formula  space group  method  result
orthorhombic PaBa2KSe5  Immm, No. 71  r²SCAN+rVV10  energy above the hull (EAH) 66 meV/atom; cohesive energy 4.76 eV/atom; crystal density 4.81 g/cm^3; energy of formation including the spin-orbit interaction -1.909 eV/atom
rhombohedral Ni9CeMg2  R-3m, No. 166  r2SCAN meta-GGA  near-Fermi-level density of states (DOS, window half-width ≈ 0.4 eV) 0.964 states/eV per atom; spin polarization near the Fermi level -43.66 %; largest local magnetic moment (spin contribution) 0.414 μB